- ZrPdAuZn (F-43m): MACE-MPA-0 (machine-learned potential) bulk modulus K 123 GPa